MoPd (Pmma) was studied in r²SCAN, where its energy of formation equals 0.01 eV per atom. Au1 Cu1 O4 Y2 (#187) was studied in r²SCAN, where its energy of formation equals -2.52 eV per atom.